Computed values

KOsCa2O6 (space group No. 225)
functional: MACE-MPA-0 (machine-learned potential)
volume of the conventional unit cell (Z = 4): 612.6 Å³

Te2S (space group No. 4)
functional: r²SCAN+rVV10
cell volume (Z = 24): 2307 Å³

MgGe2Zn4O7 (space group No. 160)
functional: GGA-PBEsol
unit-cell volume (hexagonal axes, Z = 3): 539.1 Å³

ScHfP2 (space group No. 141)
functional: r²SCAN+SOC
volume of the conventional unit cell: 290.6 Å³
number of atoms in the cell: 16

FeCo2Al4 (space group No. 139)
functional: BEEF-vdW
cell volume (14 atoms): 184.2 Å³

MgHgS2 (space group No. 160)
functional: r²SCAN
unit cell volume (hexagonal axes): 291.5 Å³
number of formula units Z: 3

Li2HgSiSe4 (space group No. 82)
functional: r²SCAN
cell volume V: 390.6 Å³
number of atoms in the cell: 16

SrVF5 (space group No. 15)
functional: r²SCAN+U
unit cell volume: 450.5 Å³
number of formula units Z: 4

LuCuS2 (space group No. 113)
functional: optB88-vdW
remark: doubtful: the cell isn't fully relaxed
cell volume V (8 atoms): 156.4 Å³

SnPb3Te4 (space group No. 221)
functional: GGA-PBEsol
volume of the unit cell (Z = 1): 260.9 Å³

Cd2Zn3S5 (space group R3m)
functional: PET-OMat-S (machine-learned potential)
volume of the unit cell (hexagonal axes): 674.8 Å³
number of atoms in the cell: 30

LiNi5Si2 (space group No. 123)
functional: LDA
volume of the unit cell: 79.84 Å³
number of atoms in the cell: 8

CaMg2Hf9N3 (space group No. 164)
functional: SevenNet-0 (machine-learned potential)
conventional cell volume (15 atoms): 282.5 Å³
volume per atom: 18.84 Å³

Cs4CeY3Se8 (space group R-3m)
functional: r²SCAN+rVV10
unit-cell volume (hexagonal axes, Z = 3): 1571 Å³

SrCaPt2Ga (space group No. 44)
functional: HISS+SOC
unit-cell volume: 225.1 Å³
number of atoms in the cell: 10

RbLiGaSbTeO8 (space group No. 81)
functional: GGA-PBEsol
volume of the unit cell: 640.6 Å³
number of formula units Z: 4
volume per atom: 12.32 Å³

Sc4Rh2CoPd (space group No. 166)
functional: PET-OMat-S (machine-learned potential)
cell volume V (hexagonal axes): 404.7 Å³
number of atoms in the cell: 24

Sr2MgB2Se6 (space group No. 12)
functional: WC
conventional cell volume (Z = 2): 534.1 Å³
volume per atom: 24.28 Å³

HfSiC2 (space group No. 186)
functional: SevenNet-l3i5 (machine-learned potential)
cell volume: 108.4 Å³
number of formula units Z: 2

Cs2Ta3ReO12 (space group No. 160)
functional: r²SCAN
cell volume (hexagonal axes, Z = 3): 852.7 Å³
volume per atom: 15.79 Å³

monoclinic LiBO2
functional: LDA
unit-cell volume: 137.1 Å³
number of formula units Z: 4

AgZn4 (space group C2/m)
functional: r²SCAN
unit cell volume: 147.5 Å³
number of atoms in the cell: 10

B2 NiAl (space group No. 221)
functional: r²SCAN+rVV10
volume of the conventional unit cell (Z = 1): 23.32 Å³
volume per atom: 11.66 Å³

Co4Pd3 (space group No. 12)
functional: MEAM (force field)
unit cell volume (14 atoms): 178.9 Å³